1. rhombohedral CuAlO<sub>2</sub>(01-12) on top of monoclinic TiS<sub>3</sub>(001): r2SCAN+rVV10 separation work 0.427 J m⁻², minimum interfacial distance 2.87 Å, interface dipole -0.205 eV
2. P4/mmm PdHg(111) on Pnma YF3(010): r2SCAN+rVV10 (remark: this method failed a lab check: work of separation) separation work 0.46 J m⁻²
3. Pb(111) on YF3(010) (β-YF3 structure): r2SCAN+rVV10 (remark: this method failed a lab check: a work of adhesion's change between two substrates) ideal work of separation (W<sub>sep</sub>) 0.270 J m⁻², work of adhesion W<sub>ad</sub> (at most 2γ_metal) 0.273 J m⁻², contact angle θ 114 °
4. cubic GaP(100) on top of cubic ZnS(100), lattice match 2: r2SCAN+rVV10 separation work 3.03 J m⁻², minimum interfacial distance 2.30 Å, interface dipole -0.661 eV
5. orthorhombic Ru<sub>4</sub>Si<sub>3</sub>(001) on top of chalcopyrite MgGeP<sub>2</sub>(110): r2SCAN+rVV10 (remark: this method failed a lab check: work of separation) separation work 2.70 J m⁻²
6. Pm-3n V3Si(100) on Fm-3m LaTe(100): r2SCAN+rVV10 separation work 2.57 J m⁻², minimum interfacial distance 2.90 Å, interfacial contact potential 1.48 eV
7. cubic CoSi(110) on top of monoclinic As<sub>2</sub>Se<sub>3</sub>(010): r2SCAN+rVV10 (remark: this method failed a lab check: work of separation) separation work 0.82 J m⁻²
8. monoclinic MoTe<sub>2</sub>(001) on top of tetragonal WSi<sub>2</sub>(101): r2SCAN+rVV10 separation work 0.64 J m⁻², minimum interfacial distance 2.57 Å, interfacial contact potential -0.45 eV
9. cubic ScNiSb(110) on top of cubic GaSb(110): r2SCAN+rVV10 separation work 2.05 J m⁻², minimum interfacial distance 2.56 Å, interface dipole -0.169 eV
10. tetragonal CuAl<sub>2</sub>(110) on top of trigonal BaMg<sub>2</sub>Sb<sub>2</sub>(0001): r2SCAN+rVV10 (remark: this method failed a lab check: work of separation) separation work 1.46 J m⁻²
11. B1 MgO(100) on top of cubic SrO(100): r2SCAN+rVV10 separation work 0.510 J m⁻², minimum interfacial distance 2.20 Å, interface dipole 0.823 eV
12. trigonal Si<sub>3</sub>N<sub>4</sub>(10-10) on top of monoclinic Ba<sub>3</sub>P<sub>14</sub>(010), lattice match 3: r2SCAN+rVV10 separation work 1.35 J m⁻², minimum interfacial distance 1.75 Å, interface dipole -1.33 eV
13. rhombohedral MoS<sub>2</sub>(0001) on top of rhombohedral Ga<sub>2</sub>O<sub>3</sub>(0001): r2SCAN+rVV10 separation work 0.443 J m⁻², minimum interfacial distance 2.80 Å, interface dipole -0.476 eV
14. tetragonal Mo<sub>5</sub>Si<sub>3</sub>(100) on top of B1 LaBi(100): r2SCAN+rVV10 separation work 2.19 J m⁻², minimum interfacial distance 2.76 Å, interfacial contact potential 0.40 eV
15. cubic Ba<sub>2</sub>MgWO<sub>6</sub>(110) on top of orthorhombic CsS(011): r2SCAN+rVV10 separation work 0.41 J m⁻², minimum interfacial distance 2.73 Å, interface dipole 1.39 eV
16. orthorhombic ScAlN<sub>2</sub>(110) [wurtzite (10-10)] on top of orthorhombic BeSiN<sub>2</sub>(010): r2SCAN+rVV10 separation work 2.69 J m⁻², minimum interfacial distance 1.74 Å, interface dipole -1.26 eV
17. C49 ZrSi<sub>2</sub>(010) on top of bct In(001): r2SCAN+rVV10 separation work 2.11 J m⁻², minimum interfacial distance 2.71 Å
18. hexagonal La(0001) on top of monoclinic Pt<sub>3</sub>Si(11-1): r2SCAN+rVV10 separation work 3.70 J m⁻², minimum interfacial distance 2.75 Å, interfacial contact potential -1.99 eV
19. tetragonal CuAl<sub>2</sub>(101) on top of orthorhombic Sr<sub>2</sub>Sn(001): r2SCAN+rVV10 (remark: this method failed a lab check: work of separation) separation work 1.52 J m⁻²
20. cubic SrF<sub>2</sub>(111) on top of antifluorite Na<sub>2</sub>Te(110), lattice match 2: r2SCAN+rVV10 separation work 0.369 J m⁻², minimum interfacial distance 2.24 Å, interface dipole -0.724 eV
21. tetragonal WSi<sub>2</sub>(101) on top of monoclinic Y<sub>2</sub>GeO<sub>5</sub>(20-1): r2SCAN+rVV10 (remark: this method failed a lab check: work of separation) separation work 1.14 J m⁻²
22. Fddd TiSi2(001) on I-42d MgSiAs2(110): r2SCAN+rVV10 (remark: this method failed a lab check: work of separation) separation work 1.42 J m⁻²
23. hexagonal Pt<sub>2</sub>Ge(10-10) on top of fcc Ni(100): r2SCAN+rVV10 separation work 4.24 J m⁻², minimum interfacial distance 2.37 Å, interfacial contact potential 0.07 eV
24. Pn-3m Ag2O(100) on Fm-3m BaSe(100): r2SCAN+rVV10 separation work 1.67 J m⁻², minimum interfacial distance 2.50 Å, interface dipole 0.32 eV
25. Fd-3m Si(100) on Cmcm InPO4(011): r2SCAN+rVV10 separation work 1.98 J m⁻², minimum interfacial distance 1.68 Å, interface dipole -1.16 eV
26. monoclinic Sr<sub>2</sub>Ru<sub>3</sub>O<sub>10</sub>(100) on top of monoclinic AlWO<sub>4</sub>(20-1): r2SCAN+rVV10 (remark: this method failed a lab check: work of separation) separation work 0.54 J m⁻²
27. hexagonal Ta<sub>4</sub>AlC<sub>3</sub>(0001) on top of hexagonal BN(0001): r2SCAN+rVV10 (remark: this method failed a lab check: work of separation) separation work 0.65 J m⁻²
28. Fm-3m CsF(100) on R-3m Cs2O(0001): r2SCAN+rVV10 separation work 0.167 J m⁻², minimum interfacial distance 3.30 Å, interface dipole -0.472 eV
29. cubic RbF(100) on top of tetragonal BaHfN<sub>2</sub>(001), lattice match 2: r2SCAN+rVV10 separation work 0.547 J m⁻², minimum interfacial distance 2.65 Å, interface dipole -0.854 eV
30. TiSi<sub>2</sub>(010) [Cmcm] on top of cubic SrTl(100): r2SCAN+rVV10 separation work 2.07 J m⁻², minimum interfacial distance 2.96 Å, interfacial contact potential 2.47 eV
31. Fm-3m KBr(110) on Pnma SnSe(100): r2SCAN+rVV10 separation work 0.282 J m⁻², minimum interfacial distance 3.35 Å, interface dipole -0.423 eV
32. P63mc CdS(11-20) on C2/c NdNbO4(110): r2SCAN+rVV10 separation work 0.737 J m⁻², minimum interfacial distance 2.19 Å, interface dipole 1.10 eV